First-principles data

Task: estimate the DFT-PBEsol result for Ni2Cu3AlIn4 [Cm, #8].
Answer: volume of the conventional unit cell (20 atoms) 313.4 Å³

Q: What does DFT (r2SCAN) give for InGaMgO4 [R3m]?
A: The volume of the unit cell (hexagonal axes) is 244.6 Å³ and the number of formula units Z is 3.

Task: estimate the DFT-PBEsol result for Ti4CrZn3Ga8 [P4/mmm, #123].
Answer: volume of the unit cell (Z = 1) 231.4 Å³

Q: What does DFT-PBEsol give for La4BiSb2Te [P-1]?
A: The volume of the conventional unit cell is 539.7 Å³, the number of atoms in the cell is 16 and the volume per atom is 33.73 Å³.